First-principles data

Task: estimate the DFT-HSE06 result for RbCu3O2 (#12) (temperature: 300).
Answer: component of the lattice thermal conductivity tensor along c at 300 K (DFT-HSE06, BTE) 1.10 W m⁻¹ K⁻¹